First-principles data

[r2SCAN] Sc3Zn8 (Immm): maximum ρλ over the transport axes = 23.8 ×10⁻¹⁶ Ω m²
[r2SCAN] Ta2MoSi6 (C222): maximum ρλ over the transport axes = 40.3 ×10⁻¹⁶ Ω m²
[r2SCAN] Ba2RuPtGa6 (R-3m): maximum ρλ over the transport axes = 40.3 ×10⁻¹⁶ Ω m²
[r2SCAN] Ti10Al3Sb3 (P-62m): maximum ρλ over the transport axes = 32.5 ×10⁻¹⁶ Ω m²
[r2SCAN] La6ON5 (C2/m): maximum ρλ over the transport axes = 34.1 ×10⁻¹⁶ Ω m²
[r2SCAN] Zr2Rh2Ag (P4/mbm): maximum ρλ over the transport axes = 24.7 ×10⁻¹⁶ Ω m²
[r2SCAN] Zr2Pt3 (Cmcm): maximum ρλ over the transport axes = 19.5 ×10⁻¹⁶ Ω m²
[r2SCAN] zirconium thallium carbide MAX phase: maximum ρλ over the transport axes = 71.5 ×10⁻¹⁶ Ω m²
[r²SCAN+U+rVV10] Tl3Cu2PdBr8 (P-3m1): maximum ρλ over the transport axes = 704 ×10⁻¹⁶ Ω m², transport spin polarisation = 16 %
[r2SCAN] Zr5Pd (P4/mmm): maximum ρλ over the transport axes = 22.0 ×10⁻¹⁶ Ω m²
[r2SCAN] Ba3Pd7Ge4 (C2/m): maximum ρλ over the transport axes = 61.4 ×10⁻¹⁶ Ω m²
[r2SCAN] ZrPdPt4 (Cmcm): maximum ρλ over the transport axes = 17.2 ×10⁻¹⁶ Ω m²
[r2SCAN] SrAg3In2 (P63/mmc): maximum ρλ over the transport axes = 20.6 ×10⁻¹⁶ Ω m²
[r2SCAN] LaRh2B2 (I4/mmm): maximum ρλ over the transport axes = 22.7 ×10⁻¹⁶ Ω m²
[r2SCAN] Ag4ZnGa (Pnma): maximum ρλ over the transport axes = 15.2 ×10⁻¹⁶ Ω m²
[r2SCAN] La2Pt2SbP (P3m1): maximum ρλ over the transport axes = 91.3 ×10⁻¹⁶ Ω m²
[r2SCAN] SrCu2P2 (P4/nmm): maximum ρλ over the transport axes = 50.9 ×10⁻¹⁶ Ω m²
[r2SCAN] YPt3P (P4mm): maximum ρλ over the transport axes = 16.8 ×10⁻¹⁶ Ω m²
[r2SCAN] Sc6Cu5Ge (Immm): maximum ρλ over the transport axes = 20.4 ×10⁻¹⁶ Ω m²
[r²SCAN+rVV10] Y4GeTe3 (Cmmm): maximum ρλ over the transport axes = 25.5 ×10⁻¹⁶ Ω m²
[r2SCAN] PaCoGeH (P-6m2): maximum ρλ over the transport axes = 43.1 ×10⁻¹⁶ Ω m²
[r2SCAN] Sc4Rh2PdIn (R-3m): maximum ρλ over the transport axes = 14.6 ×10⁻¹⁶ Ω m²
[r2SCAN] Y2Rh5AgB2 (P4/mbm): maximum ρλ over the transport axes = 30.5 ×10⁻¹⁶ Ω m²
[r2SCAN] Ca2CoRh4B4 (Fmmm): maximum ρλ over the transport axes = 35.0 ×10⁻¹⁶ Ω m²
[r²SCAN+rVV10] Sr2LaIn2Sb4 (C2/m): maximum ρλ over the transport axes = 81.6 ×10⁻¹⁶ Ω m²
[r²SCAN+rVV10] Rb3Ag2HgCl9 (P-3m1): maximum ρλ over the transport axes = 50.3 ×10⁻¹⁶ Ω m²
[r2SCAN] VAu4 (I4/m): maximum ρλ over the transport axes = 22.3 ×10⁻¹⁶ Ω m²
[r2SCAN] LaPtSi2 (Cmcm): maximum ρλ over the transport axes = 29.0 ×10⁻¹⁶ Ω m²
[r2SCAN] Ba2Ir2InSn3 (Cm): maximum ρλ over the transport axes = 30.3 ×10⁻¹⁶ Ω m²
[r2SCAN] Zr2Mn3Fe (Ama2): maximum ρλ over the transport axes = 41.0 ×10⁻¹⁶ Ω m²
[r2SCAN] EuAg (Pnma): maximum ρλ over the transport axes = 27.8 ×10⁻¹⁶ Ω m², transport spin polarisation = -24 %
[r2SCAN] SrInAl (C2/m): maximum ρλ over the transport axes = 66.2 ×10⁻¹⁶ Ω m²